Calculated properties

Crystal  Symmetry  Functional  Result
In2Si2O7  Fd-3m  r2SCAN  unit cell volume 841.7 Å³; number of atoms in the cell 88
Al2Te3  Cc  PBEsol  volume of the unit cell (20 atoms) 621.5 Å³; volume per atom 31.07 Å³
CdZnS2  Pna21  r2SCAN  unit-cell volume 356.5 Å³; number of formula units Z 4; volume per atom 22.28 Å³
Ti2FeNi13Zn8Ga2Al4  Amm2  r2SCAN  cell volume V 722.4 Å³; number of atoms in the cell 60; volume per atom 12.04 Å³
ZrNb2O7  P212121  r2SCAN+rVV10  cell volume V (40 atoms) 407.2 Å³
K6RuAs4  P63mc  r2SCAN  unit cell volume 736.1 Å³; number of atoms in the cell 22; volume per atom 33.46 Å³
MgPtIrO6  P-31c  r2SCAN  cell volume 200.0 Å³; number of atoms in the cell 18
LuFe3  R-3m  r2SCAN  unit cell volume (hexagonal axes, 36 atoms) 541.4 Å³
Ca2Zn3Al  Fmmm  r2SCAN  unit cell volume (Z = 8) 1044 Å³
ZrW  Cmmm  r2SCAN  unit cell volume (4 atoms) 73.80 Å³; volume per atom 18.45 Å³
CaZn3O4  R3m  r2SCAN  unit cell volume (hexagonal axes, Z = 3) 313.5 Å³; volume per atom 13.06 Å³
CaPbTi2O6  P4/mmm  PBE  volume of the unit cell 121.1 Å³; number of formula units Z 1
Ag2HgSiSeTe3  Cm  r2SCAN  cell volume V 481.2 Å³; number of atoms in the cell 16
GaGeO3  P-31m  HSE06  unit cell volume (10 atoms) 124.8 Å³
IrGe2  Fm-3m  HSE06  cell volume V (12 atoms) 206.8 Å³
Ag3CuBr8  R-3m  r2SCAN  unit cell volume (hexagonal axes) 918.2 Å³; number of atoms in the cell 36